Calculated properties

We ran PBEsol+DMFT on Mo4Cr3WMn4Si4 (space group P-43m) and found that its γ is 58.64 mJ/(mol K²).
When La$_{2}$Rh$_{5}$Sb$_{2}$ (space group P4/mmm, no. 123) is calculated with r2SCAN meta-GGA, the E above hull is 148 meV/atom, the cohesive energy E$_{c}$ is 5.11 eV per atom, the N(E$_{F}$) is 0.43 per eV per atom, the γ$_{bare}$ is 9.09 mJ/(mol K²), the volumetric mass density is 9.41 g/cm3 and the formation enthalpy with spin-orbit coupling is -0.641 eV per atom.
When Ca$_{4}$Rh (space group I4$_{1}$/amd, no. 141) is calculated with r2SCAN meta-GGA, the E above hull is 3 meV/atom, the cohesive energy E$_{c}$ is 3.00 eV per atom, the N(E$_{F}$) is 0.54 per eV per atom, the γ$_{bare}$ is 6.35 mJ/(mol K²) and the volumetric mass density is 2.57 g/cm3.
We ran r2SCAN meta-GGA on V$_{2}$Mo$_{3}$Cr$_{4}$ (space group P$\bar{3}$m1, no. 164) and found that its E above hull is 134 meV/atom, its cohesive energy E$_{c}$ is 4.41 eV per atom, its N(E$_{F}$) is 0.53 per eV per atom, its γ$_{bare}$ is 11.25 mJ/(mol K²) and its volumetric mass density is 8.12 g/cm3.
We ran r2SCAN meta-GGA on CuSn$_{2}$ (space group I4/mcm, no. 140) and found that its E above hull is 156 meV/atom, its cohesive energy E$_{c}$ is 3.32 eV per atom, its N(E$_{F}$) is 0.38 per eV per atom, its γ$_{bare}$ is 2.67 mJ/(mol K²), its volumetric mass density is 8.02 g/cm3 and its formation enthalpy with spin-orbit coupling is 0.161 eV per atom.
We ran r2SCAN meta-GGA on ZrNiGe (space group Pnma, no. 62) and found that its heat capacity C$_{v}$ at 50 K is 15.3 J/(mol K), its heat capacity C$_{v}$ at 100 K is 43.5 J/(mol K), its heat capacity C$_{v}$ at 200 K is 64.2 J/(mol K), its heat capacity C$_{v}$ at 298 K is 69.6 J/(mol K), its heat capacity C$_{v}$ at 600 K is 73.5 J/(mol K) and its heat capacity C$_{v}$ at 1000 K is 74.4 J/(mol K).
We ran r2SCAN meta-GGA on Zn$_{2}$SnS$_{4}$ (space group I$\bar{4}$2m, no. 121) and found that its S$_{vib}$ at 50 K is 24.5 J/(mol K), its S$_{vib}$ at 100 K is 70.7 J/(mol K), its S$_{vib}$ at 200 K is 152.6 J/(mol K), its S$_{vib}$ at 298 K is 212.8 J/(mol K), its S$_{vib}$ at 600 K is 328.3 J/(mol K) and its S$_{vib}$ at 1000 K is 415.8 J/(mol K).
When K$_{4}$TlPu$_{3}$Se$_{8}$ (space group R$\bar{3}$m, no. 166) is calculated with r²SCAN+rVV10, the E above hull is 28 meV/atom, the cohesive energy E$_{c}$ is 3.98 eV per atom, the N(E$_{F}$) is 0.98 per eV per atom, the γ$_{bare}$ is 37.0 mJ/(mol K²), the volumetric mass density is 5.98 g/cm3 and the formation enthalpy with spin-orbit coupling is -1.546 eV per atom.
When BaPd$_{2}$Ga (space group R$\bar{3}$m, no. 166) is calculated with PBEsol+DMFT, the γ is 4.500 mJ/(mol K²).
We ran PBEsol+DMFT on VSeTe (space group P-3m1) and found that its γ is 18.519 mJ/(mol K²).
We ran PBEsol+DMFT on TiCo$_{2}$Ge (space group I4/mmm, no. 139) and found that its γ is 24.696 mJ/(mol K²).
When Ta$_{3}$W$_{2}$Cr (space group Cmmm, no. 65) is calculated with r2SCAN meta-GGA, the E above hull is 62 meV/atom, the cohesive energy E$_{c}$ is 7.23 eV per atom, the N(E$_{F}$) is 0.74 per eV per atom, the γ$_{bare}$ is 10.44 mJ/(mol K²), the volumetric mass density is 16.35 g/cm3 and the formation enthalpy with spin-orbit coupling is -0.014 eV per atom.
We ran r²SCAN+rVV10 on AgMn$_{2}$GeTe$_{4}$ (space group I$\bar{4}$2m, no. 121) and found that its S$_{vib}$ at 50 K is 79.2 J/(mol K), its S$_{vib}$ at 100 K is 167.2 J/(mol K), its S$_{vib}$ at 200 K is 286.4 J/(mol K), its S$_{vib}$ at 298 K is 362.4 J/(mol K), its S$_{vib}$ at 600 K is 499.2 J/(mol K) and its S$_{vib}$ at 1000 K is 600.8 J/(mol K).
We ran r²SCAN+rVV10 on MgAu$_{4}$Bi$_{5}$ (space group C2/m, no. 12) and found that its E above hull is 125 meV/atom, its cohesive energy E$_{c}$ is 3.02 eV per atom, its N(E$_{F}$) is 0.31 per eV per atom, its γ$_{bare}$ is 7.2 mJ/(mol K²), its volumetric mass density is 11.67 g/cm3 and its formation enthalpy with spin-orbit coupling is -0.016 eV per atom.
When CrNiIr2 (space group I4/mmm) is calculated with r2SCAN meta-GGA, the E above hull is 79 meV/atom, the cohesive energy E$_{c}$ is 5.71 eV per atom, the N(E$_{F}$) is 0.89 per eV per atom, the γ$_{bare}$ is 8.44 mJ/(mol K²), the volumetric mass density is 15.84 g/cm3 and the formation enthalpy with spin-orbit coupling is -0.116 eV per atom.
We ran r2SCAN meta-GGA on Hf$_{2}$AlSi$_{3}$ (space group Amm2, no. 38) and found that its E above hull is 13 meV/atom, its cohesive energy E$_{c}$ is 5.61 eV per atom, its N(E$_{F}$) is 0.24 per eV per atom, its γ$_{bare}$ is 3.36 mJ/(mol K²), its volumetric mass density is 7.86 g/cm3 and its formation enthalpy with spin-orbit coupling is -0.561 eV per atom.
When CuPuZrS$_{4}$ (space group Imma, no. 74) is calculated with r2SCAN meta-GGA, the E above hull is 53 meV/atom, the cohesive energy E$_{c}$ is 5.08 eV per atom, the N(E$_{F}$) is 0.21 per eV per atom, the γ$_{bare}$ is 3.43 mJ/(mol K²), the volumetric mass density is 5.62 g/cm3 and the formation enthalpy with spin-orbit coupling is -1.555 eV per atom.
We ran r2SCAN meta-GGA on Ti2CrRh5 (space group Pbam) and found that its E above hull is 11 meV/atom, its cohesive energy E$_{c}$ is 5.63 eV per atom, its N(E$_{F}$) is 0.69 per eV per atom, its γ$_{bare}$ is 12.96 mJ/(mol K²) and its volumetric mass density is 9.79 g/cm3.
We ran r2SCAN meta-GGA on Zr$_{3}$TaN$_{2}$ (space group Cmcm, no. 63) and found that its E above hull is 83 meV/atom, its cohesive energy E$_{c}$ is 7.03 eV per atom, its N(E$_{F}$) is 0.37 per eV per atom, its γ$_{bare}$ is 5.22 mJ/(mol K²), its volumetric mass density is 8.70 g/cm3 and its formation enthalpy with spin-orbit coupling is -1.259 eV per atom.
When Rh$_{2}$CoAl$_{4}$ (space group R$\bar{3}$m, no. 166) is calculated with PBEsol+DMFT, the γ is 12.810 mJ/(mol K²).
We ran PBEsol+DMFT on CoCuInSb (space group P2/m, no. 10) and found that its γ is 6.532 mJ/(mol K²).
We ran r²SCAN+rVV10 on La$_{5}$RuTe$_{2}$ (space group Pbam, no. 55) and found that its E above hull is 0.0 meV/atom, its cohesive energy E$_{c}$ is 5.15 eV per atom, its N(E$_{F}$) is 0.66 per eV per atom, its γ$_{bare}$ is 12.40 mJ/(mol K²), its volumetric mass density is 7.12 g/cm3 and its formation enthalpy with spin-orbit coupling is -1.042 eV per atom.
We ran r²SCAN+rVV10 on CaLaY2Se4 (space group P2/m) and found that its E above hull is 22 meV/atom, its cohesive energy E$_{c}$ is 5.40 eV per atom, its N(E$_{F}$) is 0.43 per eV per atom, its γ$_{bare}$ is 8.08 mJ/(mol K²) and its volumetric mass density is 5.55 g/cm3.
We ran r2SCAN meta-GGA on AgMg$_{2}$GaSe$_{4}$ (space group I$\bar{4}$2m, no. 121) and found that its lowest q = 0 optical phonon frequency ν$_{opt}$ (minus sign if imaginary) is 46.63 cm-1, its direction-averaged CLTE at 300 K is 5.787 ppm/K, its average Grüneisen parameter at 300 K is 0.611, its isobaric heat capacity C$_{p}$ at T = 300 K is 187.36 J/(mol K) and its absolute entropy at 298.15 K is 292.72 J/(mol K).